Calculated properties

## BaNi$_{2}$Sn$_{2}$ [No. 12]
r²SCAN results
V$_{zz}$(Ba): -10.6 ×10²¹ V/m²
Ba quadrupolar asymmetry parameter η$_{Q}$: 0.30
absolute value of eQV_zz/h at the barium nucleus: 60.7 MHz
Ba NQR frequency ν$_{NQR}$ (highest line): 30.8 MHz
V$_{zz}$(Ni): -2.27 ×10²¹ V/m²
Ni quadrupolar asymmetry parameter η$_{Q}$: 0.68

## HgCdGeSe4 [I-4]
r²SCAN+rVV10 results
V$_{zz}$(Se): 25.1 ×10²¹ V/m²
Se quadrupolar asymmetry parameter η$_{Q}$: 0.59

## HgGaAlTe$_{2}$Se$_{2}$ [No. 5]
r²SCAN+rVV10 results
V$_{zz}$(Ga): 1.32 ×10²¹ V/m²
Ga quadrupolar asymmetry parameter η$_{Q}$: 0.62
absolute value of eQV_zz/h at the gallium nucleus: 5.45 MHz
Ga NQR frequency ν$_{NQR}$ (highest line): 2.89 MHz
V$_{zz}$(Al): -0.75 ×10²¹ V/m²
Al quadrupolar asymmetry parameter η$_{Q}$: 0.96

## Y$_{4}$Co$_{3}$Al$_{16}$ [No. 123]
r²SCAN results
V$_{zz}$(Y): 1.98 ×10²¹ V/m²
Y quadrupolar asymmetry parameter η$_{Q}$: 0.97

## Ba3Zn2Bi4 [C2/m]
r²SCAN+rVV10 results
V$_{zz}$(Zn): 1.08 ×10²¹ V/m²
Zn quadrupolar asymmetry parameter η$_{Q}$: 0.55
absolute value of eQV_zz/h at the zinc nucleus: 3.20 MHz
Zn NQR frequency ν$_{NQR}$ (highest line): 0.911 MHz

## C21H19P [P1]
r²SCAN+rVV10 results
V$_{zz}$(P): -12.5 ×10²¹ V/m²
P quadrupolar asymmetry parameter η$_{Q}$: 0.06

## Ti$_{5}$CrIr$_{4}$ [No. 123]
r²SCAN results
V$_{zz}$(Cr): 3.76 ×10²¹ V/m²
Cr quadrupolar asymmetry parameter η$_{Q}$: 0.00
absolute value of eQV_zz/h at the chromium nucleus: 13.6 MHz
Cr NQR frequency ν$_{NQR}$ (highest line): 6.82 MHz

## Pd$_{2}$Au [No. 139]
r²SCAN results
V$_{zz}$(Pd): -2.43 ×10²¹ V/m²
Pd quadrupolar asymmetry parameter η$_{Q}$: 0.00
absolute value of eQV_zz/h at the palladium nucleus: 38.8 MHz
Pd NQR frequency ν$_{NQR}$ (highest line): 11.6 MHz

## TiCu$_{4}$Al [No. 65]
r²SCAN results
V$_{zz}$(Ti): -1.54 ×10²¹ V/m²
Ti quadrupolar asymmetry parameter η$_{Q}$: 0.28
absolute value of eQV_zz/h at the titanium nucleus: 9.17 MHz
Ti NQR frequency ν$_{NQR}$ (highest line): 1.95 MHz
V$_{zz}$(Al): 0.89 ×10²¹ V/m²
Al quadrupolar asymmetry parameter η$_{Q}$: 0.46

## ZrMo$_{6}$S$_{8}$ [No. 148]
r²SCAN results
V$_{zz}$(Zr): -15.2 ×10²¹ V/m²
Zr quadrupolar asymmetry parameter η$_{Q}$: 0.00
absolute value of eQV_zz/h at the zirconium nucleus: 64.6 MHz
Zr NQR frequency ν$_{NQR}$ (highest line): 19.4 MHz
V$_{zz}$(Mo): 4.39 ×10²¹ V/m²
Mo quadrupolar asymmetry parameter η$_{Q}$: 0.38

## Co$_{2}$NiZnC [No. 123]
r²SCAN results
V$_{zz}$(Co): -6.09 ×10²¹ V/m²
Co quadrupolar asymmetry parameter η$_{Q}$: 0.17
absolute value of eQV_zz/h at the cobalt nucleus: 61.8 MHz
Co NQR frequency ν$_{NQR}$ (highest line): 13.2 MHz
V$_{zz}$(Ni): 1.63 ×10²¹ V/m²
Ni quadrupolar asymmetry parameter η$_{Q}$: 0.00

## C$_{13}$H$_{12}$N$_{4}$O$_{3}$S [No. 11]
r²SCAN+rVV10 results
V$_{zz}$(S): 16.5 ×10²¹ V/m²
S quadrupolar asymmetry parameter η$_{Q}$: 0.55
absolute value of eQV_zz/h at the sulfur nucleus: 27.7 MHz
S NQR frequency ν$_{NQR}$ (highest line): 14.5 MHz

## Y$_{2}$ScAuN [No. 123]
r²SCAN results
V$_{zz}$(N): -1.62 ×10²¹ V/m²
N quadrupolar asymmetry parameter η$_{Q}$: 0.00
absolute value of eQV_zz/h at the nitrogen nucleus: 0.799 MHz
N NQR frequency ν$_{NQR}$ (highest line): 0.599 MHz

## Na$_{2}$PbF$_{6}$ [No. 162]
r²SCAN results
V$_{zz}$(F): 13.9 ×10²¹ V/m²
F quadrupolar asymmetry parameter η$_{Q}$: 0.13

## W$_{2}$Ru$_{5}$AlB$_{2}$ [No. 127]
r²SCAN results
V$_{zz}$(B): -0.25 ×10²¹ V/m²
B quadrupolar asymmetry parameter η$_{Q}$: 0.98
absolute value of eQV_zz/h at the boron nucleus: 0.241 MHz
B NQR frequency ν$_{NQR}$ (highest line): 0.138 MHz

## GdMn$_{2}$Ge$_{2}$ [No. 139]
r²SCAN results
V$_{zz}$(Gd): -2.45 ×10²¹ V/m²
Gd quadrupolar asymmetry parameter η$_{Q}$: 0.88
absolute value of eQV_zz/h at the gadolinium nucleus: 75.2 MHz
Gd NQR frequency ν$_{NQR}$ (highest line): 42.1 MHz
V$_{zz}$(Mn): -0.41 ×10²¹ V/m²
Mn quadrupolar asymmetry parameter η$_{Q}$: 0.71